compound	space group	case	method	remark	result
CoS2	Pa-3	-	r2SCAN	-	average Bader charge of Co 0.74 e; average Bader charge of S -0.37 e
WRh<sub>4</sub>Zn<sub>3</sub>	#123	-	r2SCAN	-	volume-normalized absorption cross section of a small nanosphere in water (400–700 nm) 7.9 μm²/μm³; volume-normalized absorption cross section of a small nanosphere in water (700–1350 nm) 3.8 μm²/μm³
La3CuZn	Cmcm	-	r2SCAN	-	La 5d projected DOS at the Fermi level (states/eV per La atom) 1.14; La 4f projected DOS at the Fermi level (states/eV per La atom) 0.10; Cu 3d projected DOS at the Fermi level (states/eV per Cu atom) 0.19; Zn 3d projected DOS at the Fermi level (states/eV per Zn atom) 0.019
RuPd<sub>5</sub>GeSi<sub>2</sub>	#38	(1 1 0)-oriented surface, d<sub>slab</sub> = 6.9 Å	HSE06	-	calculated electronic band gap 0.00 eV
PdSiSb	#14	-	r2SCAN	-	lightness in the CIE L*a*b* color space 81; CIELAB a* (+ red, − green) 1; CIELAB b* -2; CIELAB chroma C* 2
V<sub>4</sub>AuGaN<sub>2</sub>	#187	-	r2SCAN	-	Fermi-level density of states 0.50 per eV per atom
beta-Ga2O3	C2/m	F on O's site next to Fe on Ga's site	PBE0	-	E<sub>b</sub> for F<sub>O</sub><sup>+</sup> + Fe<sub>Ga</sub><sup>+</sup> -> (F<sub>O</sub>-Fe<sub>Ga</sub>)<sup>2+</sup> (isolated defects minus complex) -0.31 eV; E<sub>b</sub> for F<sub>O</sub><sup>+</sup> + Fe<sub>Ga</sub><sup>0</sup> -> (F<sub>O</sub>-Fe<sub>Ga</sub>)<sup>+</sup> (isolated defects minus complex) 0.01 eV; E<sub>b</sub> for F<sub>O</sub><sup>+</sup> + Fe<sub>Ga</sub><sup>-</sup> -> (F<sub>O</sub>-Fe<sub>Ga</sub>)<sup>0</sup> (isolated defects minus complex) 0.75 eV
HfNb2WP4	Pmm2	-	OFR2	-	mean atomic volume 15.8 Å^3/atom
Ag3TaF8	C222	-	r²SCAN+rVV10	-	electric field gradient V<sub>zz</sub> at Ta 13.6 ×10²¹ V/m²; electric field gradient asymmetry η at the tantalum nucleus 0.73; Ta quadrupolar coupling constant C<sub>Q</sub> (absolute value) 1041 MHz; highest pure quadrupole resonance frequency of tantalum 211 MHz
coesite (silicon dioxide)	#15	(100)-plane biaxial strain: -1%	SevenNet-0 (machine-learned potential)	-	elastic strain energy 1.525 meV per atom; average of the two in-plane principal stresses (tension taken as positive) -2.021 GPa
chalcopyrite silver aluminum disulfide	#122	point defect Al<sub>i</sub>	HSE06	further charges may be stable	charge-state transition level (3+/2+) referenced to the VBM 1.25 eV; charge-state transition level (3+/2+) under the CBM 1.90 eV; charge-state transition level (2+/+) referenced to the VBM 1.55 eV; charge-state transition level (2+/+) under the CBM 1.61 eV; charge-state transition level (+/-) referenced to the VBM 2.62 eV; charge-state transition level (+/-) under the CBM 0.53 eV
Ba<sub>3</sub>In<sub>2</sub>O<sub>6</sub>	#139	temperature: 300, grain: 20	Boltzmann equation in PBEsol	-	average phonon linewidth-to-frequency ratio at 300 K from the Boltzmann transport equation with PBEsol 11.58 %